RbCr2O4 in C2/m was studied in GGA-PBE, where its cell volume (Z = 2) equals 199.6 Å³.
Within SevenNet-l3i5 (machine-learned potential), InGaAl2O6 in Cm is found to have a cell volume of 223.2 Å³ and a number of formula units Z of 2.
Within r²SCAN, Ra<sub>3</sub>Al<sub>2</sub>Sn<sub>2</sub> intermetallic in No. 71 is found to have a cell volume (Z = 2) of 539.8 Å³ and a volume per atom of 38.56 Å³.
Within r²SCAN, Ti<sub>5</sub>N<sub>4</sub> (titanium nitride) in No. 12 is found to have a cell volume (Z = 2) of 188.8 Å³.
Within GGA-PBEsol, Ti<sub>2</sub>SiGe in No. 187 is found to have a cell volume of 67.70 Å³ and a number of formula units Z of 1.
CaRhF<sub>7</sub> (calcium rhodium fluoride) in No. 74 was studied in r²SCAN, where its cell volume equals 622.8 Å³ and its number of formula units Z equals 4.
Fr4OCl2 in I4/mmm was studied in PET-MAD-S 1.6 (machine-learned potential), where its cell volume equals 587.9 Å³, its number of formula units Z equals 2 and its volume per atom equals 42.00 Å³.
LaAgIn3 in I4mm was studied in r²SCAN, where its cell volume equals 256.1 Å³ and its number of formula units Z equals 2.
Within r²SCAN, SrRhZn<sub>2</sub> intermetallic in No. 166 is found to have a cell volume (hexagonal axes) of 260.2 Å³ and a number of formula units Z of 3.
Within PET-OMAD-S (machine-learned potential), TiC in P63/mmc is found to have a cell volume of 47.84 Å³ and a number of atoms in the cell of 4.
AgPdInF<sub>6</sub> (silver palladium indium fluoride) in No. 102 was studied in r²SCAN, where its cell volume equals 272.0 Å³, its number of atoms in the cell equals 18 and its volume per atom equals 15.11 Å³.
Within SevenNet-l3i5 (machine-learned potential), Ba<sub>2</sub>SnTiO<sub>6</sub> (barium tin titanium oxide) in No. 123 is found to have a cell volume (10 atoms) of 139.0 Å³.